Simulation summary

Within DFT (PBEsol), zincblende zinc selenide is found to have a B0 of 66 GPa. When ZnSe (F-43m) is measured, the bulk modulus is 62.4 GPa (zincblende).
AsBaFZn [P4/nmm] was studied in r2SCAN+rVV10, where its calculated band-gap energy equals 0.57 eV.
GaLiO6Si2 [Ibam] was studied in r2SCAN meta-GGA, where its D_calc equals 2.88 g/cm^3, its energy relative to competing phases equals 19 meV per atom and its cohesion energy equals 5.78 eV atom⁻¹.
Within r2SCAN meta-GGA, AsMgRu [P4/nmm] is found to have a V/N of 17.0 Å³/atom.
K4HgP2 [R-3m] was studied in HSE06 hybrid DFT, where its calculated smallest direct gap equals 1.78 eV.
HoCu2Au4 [I4/mmm] was studied in r2SCAN meta-GGA, where its V/N equals 17.4 Å³/atom.
O18Tl3TmU5 [P-1] was studied in r2SCAN meta-GGA, where its V/N equals 16.9 Å³/atom.
AlB2N2P [P3m1] (+0.75% isotropic strain within the (0001) plane) was studied in r2SCAN meta-GGA, where its V/N equals 9.7 Å³/atom.
CdLi2Si [F-43m] was studied in r2SCAN meta-GGA, where its D_calc equals 4.02 g/cm^3, its energy relative to competing phases equals 15 meV per atom and its cohesion energy equals 2.45 eV atom⁻¹.
Na4O3Sn [Cc] (-0.8% isotropic strain within the (100) plane) was studied in GLLB-SC, where its directional harmonic mean hole mass ⟨1/mh*⟩⁻¹ equals 2.114 m_0.
AlLiO4Sr2 [Cmc2_1] was studied in r2SCAN meta-GGA, where its D_calc equals 4.20 g/cm^3 and its cohesion energy equals 5.43 eV atom⁻¹.
Within r2SCAN+U, Ba2VO(AsO4)2 [P21] is found to have a calculated smallest direct gap of 1.25 eV.
Within Stillinger-Weber (force field), wurtzite cadmium selenide (-1.5% strain applied along the [11-20] axis) is found to have an E_strain of 1.610 meV per atom and a σ_uniaxial (tensile > 0) of -1.247 GPa.
Within rev-vdW-DF2, WNbSe2Te2 [P3m1] (-1.6% biaxial strain in the (0001) plane) is found to have a calculated band-gap energy of 0.00 eV.
CIrZr3 [Cmcm] was studied in r2SCAN meta-GGA, where its D_calc equals 9.10 g/cm^3, its cohesion energy equals 7.20 eV atom⁻¹ and its density of states at the Fermi level equals 0.77 per eV per atom.
Within r2SCAN meta-GGA, Br3RbSc [P6_3/mmc] is found to have a D_calc of 3.87 g/cm^3, a cohesion energy of 3.63 eV atom⁻¹ and a density of states at the Fermi level of 0.36 per eV per atom.
Within r2SCAN+D4, HSbSi2 [Pnma] is found to have a calculated band-gap energy of 1.44 eV.
Co2F3 [C2/c] was studied in r2SCAN+U, where its V/N equals 11.7 Å³/atom.
MgZn2-type ScTc2 was studied in DFT (PBE), where its D_calc equals 7.86 g/cm^3, its energy relative to competing phases equals -122 meV per atom, its cohesion energy equals 6.27 eV atom⁻¹ and its density of states at the Fermi level equals 1.15 per eV per atom.
cubic zinc sulphide was studied in DFT (PBEsol), where its polycrystalline shear modulus in the Voigt-Reuss-Hill approximation equals 34.53 GPa, its Young's modulus (Voigt–Reuss–Hill average) equals 90.44 GPa, its elastic modulus C11 equals 106.8 GPa, its elastic modulus C12 equals 65.41 GPa, its elastic modulus C44 equals 48.65 GPa and its Poisson's ratio (Hill) equals 0.310. In the lab, ZnS (F-43m) shows a shear modulus of 33 GPa (cubic, 293 K, polycrystal average from single-crystal data), a Young's modulus of 74.5 GPa (zinc blende), a C11 of 104.6 GPa (zincblende, 300 K), a C12 of 62.7 GPa (zinc blende), a C44 of 44.6 GPa (sphalerite, single crystal, 298 K) and a Poisson's ratio of 0.29 (sphalerite, CVD material).
Within HSE06 hybrid DFT, LuGaWO6 [P312] is found to have a net magnetization of 0.00 μB/atom.
Within DFT (PBEsol), beta-silicon carbide (-1% strain applied along the [001] axis) is found to have a D_calc of 3.218 g/cm^3, an average nearest-neighbor distance of 1.887 angstrom, a shortest C–neighbor distance in the first coordination shell of 1.887 angstrom, a longest center-to-vertex distance in the C coordination polyhedron of 1.887 angstrom and a mean lateral strain ε_lat of 0.269 %. Experiment gives unstrained SiC (β, F-43m) a density of 3.2 g/cm³ (powder).
Within HSE06 hybrid DFT, scheelite-type strontium tungstate is found to have a calculated smallest direct gap of 6.07 eV.
Within DFT (PBEsol), GaHgO2 [P6_3/mmc] is found to have a N(E) within ~0.2 eV of EF of 0.446 states/eV per atom, a polycrystalline shear modulus in the Voigt-Reuss-Hill approximation of 41.02 GPa, a Young's modulus (Voigt–Reuss–Hill average) of 111.3 GPa, an elastic modulus C11 of 223.3 GPa, an elastic modulus C12 of 90.75 GPa and an elastic modulus C13 of 59.79 GPa.